Compound	Space group	System	Method	Result
ZrS2I2	C2/m	neutral Zr vacancy, 30-atom cell, from the pure elements	r²SCAN+D3(BJ)	energy of formation 7.44 eV
triclinic KFe2VCl8	P-1	-	HSE06 hybrid DFT	maximum absolute local magnetic moment on Fe (atomic-sphere integration) 3.46 μ_B; maximum absolute local magnetic moment on V (atomic-sphere integration) 1.73 μ_B
monoclinic Pb6Se5S	C2/m	-	r²SCAN+rVV10	shortest Pb–S distance 3.00 Å; shortest Pb–Se distance 3.05 Å
tetragonal MoMnIr2	P4/mmm	-	r²SCAN + spin-orbit coupling	μ_orb of Mn (spins ∥ [110]) 0.058 μ_B
trigonal NbTi5C6	P-3m1	-	PET-MAD-S 1.6 (machine-learned potential)	B0 246 GPa
monoclinic C12H13IN2O4	P2_1	-	r²SCAN+rVV10	energy above hull (E_hull) 196 meV/atom; cohesive energy Ec 4.87 eV/atom; D_calc 1.92 g/cm3; formation enthalpy with spin-orbit coupling -0.324 eV/atom
L12 Fe3Ga	Pm-3m	-	r2SCAN meta-GGA	B0 175 GPa
rhombohedral P4N3Cl11	R3	-	r²SCAN+rVV10	depth of the in-gap state of the self-trapped hole 2.28 eV; EST (hole) 0.722 eV